Computed values

We ran r²SCAN on Ta6NiSn2 in P-62m and found that its reflection dip wavelength λ_dip is 600 nm and its R_min at the reflectivity dip is 51 %.
When KLi2P in R-3m is calculated with PBEsol on HSE06 bands + spin-orbit coupling, the isotropically averaged electron mobility μe at 300 K is 91.77 cm² V⁻¹ s⁻¹, the 300 K electron mobility parallel to the basal plane is 76.75 cm² V⁻¹ s⁻¹ and the mobility of electrons parallel to the c axis at T = 300 K is 121.8 cm² V⁻¹ s⁻¹.